tetragonal Co2 Ge2 Nb1 Ta1 in P-4m2
functional: OFR2
formation energy referenced to the F-43m phases of NbCoGe and TaCoGe: -0.414 meV atom⁻¹